Simulation summary

Crystal  Space group  Theory  Drude plasma energy ħΩ_p [eV]  Root mean square (RMS) electron velocity on the Fermi surface [×10⁵ m/s]  Resistivity–mean free path product (ρλ) [×10⁻¹⁶ Ω m²]  Minimum unscreened plasma frequency [eV]  Plasma frequency along the direction where it is highest [eV]  Best-axis ρλ [×10⁻¹⁶ Ω m²]
monoclinic La6Ni2N  P21/c  r2SCAN  1.72  1.98  35.5  1.58  1.83  32.6
Pd8CuSb2  Immm  r2SCAN  4.51  6.37  16.0  4.05  4.87  13.6
orthorhombic MgNi6Sb  Pmm2  r2SCAN  2.46  2.09  18.9  1.89  3.16  12.1
Co2Al5  P63/mmc  r2SCAN  2.26  4.68  46.2  1.77  2.47  39.9